First-principles data

| Formula | Space group | Theory | Result |
|---|---|---|---|
| NbV4W | F-43m, cubic | DFT (r2SCAN) | ε_1 at 633 nm 8.3; imaginary part of the dielectric function at 633 nm 44 |
| SrBi3CuS6 | Pmc21, orthorhombic | DFT (r2SCAN) | C44 25.0 GPa; C55 15.1 GPa; C66 29.6 GPa |
| Eu3(BH4)3(BO3) | Cmc21, orthorhombic | DFT (r2SCAN) | ⟨q_Bader⟩(Eu) 1.62 e; ⟨q_Bader⟩(H) -0.65 e; ⟨q_Bader⟩(B) 1.93 e; ⟨q_Bader⟩(O) -1.59 e |
| La4GaSbN | Cmcm | r2SCAN+rVV10 | ΔE_f -1.07 eV/atom |